r²SCAN+rVV10 run on Pu2OBr3 in C2/m finished: electron DOS effective mass = 21 m₀, conduction band effective density of states Nc at 300 K = 2.3e+21 cm⁻³, spacing of the two lowest conduction bands in the spin channel of the CBM = 0.00 eV, mh = 9.8 m₀, valence-band density-of-states effective mass = 15 m₀, valence band effective density of states Nv at 300 K = 1.4e+21 cm⁻³
HSE12s run on PtPd₄(110) surface in I4/m, 4.3 Å film finished: theoretical energy gap = 0.00 eV
r²SCAN+DMFT at 600 K with a fixed double counting, paramagnetic run on WRu2Zn in Fm-3m finished: Eg (DMFT, paramagnetic) = 0.0 eV, mass renormalisation factor within DMFT = 1.05, local magnetic moment at long times in dynamical mean-field theory = 0.00 μ_B
r²SCAN+rVV10 run on Cu₂HgSn₂O₄ in Pm finished: V/N = 13.3 A^3/atom
r²SCAN+rVV10 run on tetragonal KGa₃ (112)/cubic CdSe (100) finished: W_sep = 1.23 J/m^2, minimum distance across the interface d_min = 2.41 Å, interface dipole = -1.94 eV
r2SCAN meta-GGA run on Ti₂FePdSb₂ in I4̄2d finished: vibrational Helmholtz energy A_vib at 50 K = 35 meV per atom, vibrational Helmholtz energy A_vib at 100 K = 32 meV per atom, vibrational Helmholtz energy A_vib at 200 K = 16 meV per atom, vibrational Helmholtz energy A_vib at 298 K = -10 meV per atom, vibrational Helmholtz energy A_vib at 600 K = -134 meV per atom, vibrational Helmholtz energy A_vib at 1000 K = -356 meV per atom
PET-OMat-S (machine-learned potential) run on LiVCoAl in F4̄3m, +2.4% biaxial strain in the (001) plane, other dimensions held finished: lowest ω_opt(Γ) (< 0 if imaginary) = 205.5 cm-1
r2SCAN meta-GGA run on Hf₄AlGe in I422 finished: colour parameter L* = 73, CIE 1976 a* coordinate = 2, CIELAB b* (+ yellow, − blue) = -1, C* (CIELAB color) = 2
r2SCAN meta-GGA run on HfFe4B4 in P42/nmc finished: electronic density of states at the Fermi level N(EF) = 0.29 per eV per atom
r2SCAN meta-GGA run on Rh₂Ir₃ in I4/mmm finished: modulus of rigidity (G) = 207 GPa, elastic modulus = 516 GPa, Poisson coefficient = 0.25, calculated density = 18.6 g/cm3, bulk modulus = 340 GPa, Ranganathan–Ostoja-Starzewski anisotropy index = 0.19
r²SCAN+rVV10 run on W (100)/1L-SnS (remark: the sheet didn't stay whole) finished: unrelaxed W_sep = 4.847 J/m^2, contact work function = 4.204 eV, change in E_vac after adding the 2D layer = -0.016 eV
r2SCAN meta-GGA run on CaSn₂O₅ in Cmcm finished: vibrational Helmholtz energy A_vib at 50 K = 66 meV per atom, vibrational Helmholtz energy A_vib at 100 K = 64 meV per atom, vibrational Helmholtz energy A_vib at 200 K = 55 meV per atom, vibrational Helmholtz energy A_vib at 298 K = 39 meV per atom, vibrational Helmholtz energy A_vib at 600 K = -47 meV per atom, vibrational Helmholtz energy A_vib at 1000 K = -217 meV per atom